Calculated properties

PdCrTaO6 in P42nm; r2SCAN+U; energy above hull: 15 meV/atom; density: 7.44 g/cm³; formation energy with spin-orbit coupling: -2.088 eV/atom
Ba2(CO3)F2 in Pbcn; r2SCAN; energy above hull: 9 meV/atom; cohesive energy: 5.84 eV/atom; density: 4.82 g/cm³
TlPaNpO6 in Imma; r2SCAN; energy above hull: 81 meV/atom; cohesive energy: 6.25 eV/atom; density: 7.22 g/cm³; formation energy with spin-orbit coupling: -2.956 eV/atom
monoclinic Sr2YbNbO6 in P21/c; r2SCAN; energy above hull: 0.0 meV/atom; cohesive energy: 6.20 eV/atom; density: 6.45 g/cm³; formation energy with spin-orbit coupling: -3.308 eV/atom
triclinic Ba2Cu4Te4O11Cl4 in P-1; r2SCAN; energy above hull: 0.0 meV/atom; cohesive energy: 4.02 eV/atom; density: 5.07 g/cm³; formation energy with spin-orbit coupling: -1.409 eV/atom
monoclinic Na4LiIO6 in C2/m; r2SCAN; energy above hull: 5 meV/atom; cohesive energy: 3.52 eV/atom; density: 3.82 g/cm³; formation energy with spin-orbit coupling: -1.494 eV/atom
Ni(AsF6)2 in P-1; r2SCAN+U+rVV10; energy above hull: 0.0 meV/atom; density: 4.18 g/cm³
monoclinic Sr3CaPa2P6 in C2/m; r2SCAN+rVV10; energy above hull: 0.0 meV/atom; cohesive energy: 5.04 eV/atom; density: 5.07 g/cm³; formation energy with spin-orbit coupling: -1.469 eV/atom
rhombohedral DyCu3S3 in R-3; r2SCAN (remark: 4f levels left out); energy above hull: 0.0 meV/atom; density: 6.13 g/cm³ [lab value: DyCu3S3 (trigonal, P-3): density 5.99 g/cm³ (X-ray)]
orthorhombic Hg2P3Br in Pbcn; r2SCAN; energy above hull: 0.0 meV/atom; cohesive energy: 2.29 eV/atom; density: 6.63 g/cm³; formation energy with spin-orbit coupling: -0.235 eV/atom
monoclinic ZrW2O8 in C2/m; r2SCAN+rVV10; energy above hull: 63 meV/atom; cohesive energy: 6.81 eV/atom; density: 6.20 g/cm³; formation energy with spin-orbit coupling: -2.661 eV/atom [lab value: ZrW2O8 (P213): density 5.08 g/cm³]
triclinic C10H6Cl2N2S2 in P-1; r2SCAN+rVV10; energy above hull: 277 meV/atom; cohesive energy: 5.00 eV/atom; density: 1.79 g/cm³